Task: estimate the DFT (PBEsol) result for InSbO4 [P21/c].
Answer: cell volume V (Z = 2) 147.7 Å³

Q: What does vdW-DF-C09 give for CaS2 [P-3m1]?
A: The cell volume V (3 atoms) is 66.67 Å³.

Q: What does Stillinger-Weber (force field) give for Cd8S4Se3Te [Pm]?
A: The cell volume V is 430.9 Å³ and the number of atoms in the cell is 16.

Q: What does DFT-LDA give for Ga3InAs4 [Pm]?
A: The cell volume V is 188.0 Å³ and the number of formula units Z is 1.

Task: estimate the HSE06 hybrid DFT result for L12 AuCu3.
Answer: cell volume V (4 atoms) 53.72 Å³

Q: What does r2SCAN meta-GGA give for Li12Ba4La [Pmm2]?
A: The cell volume V is 568.3 Å³ and the number of atoms in the cell is 17.

Q: What does MACE-MPA-0 (machine-learned potential) give for alpha-quartz SiO2?
A: The cell volume V (Z = 3) is 120.4 Å³.

Q: What does EAM (force field) give for dhcp Al?
A: The cell volume V is 66.87 Å³ and the number of atoms in the cell is 4.

Q: What does r2SCAN meta-GGA give for SrRhAl [Cmcm]?
A: The cell volume V (Z = 4) is 262.9 Å³.

Task: estimate the r2SCAN meta-GGA result for NiLaP [P63/mmc].
Answer: cell volume V (Z = 2) 114.8 Å³

Q: What does optB88-vdW give for ordered Zr0.5Hf0.5O2 [P-4m2]?
A: The cell volume V (6 atoms) is 67.09 Å³.

Q: What does PET-MAD-S 1.6 (machine-learned potential) give for Ag2FCl [P4/mmm]?
A: The cell volume V is 72.89 Å³, the number of formula units Z is 1 and the volume per atom is 18.22 Å³.